Mg2Cd2Se3Te [C2] | GLLB-SC | calculated band gap 2.85 eV
PdZnO2 [R-3m] | MS-B86bl | average DOS within approximately ±0.4 eV of the Fermi level 0.606 states/eV per atom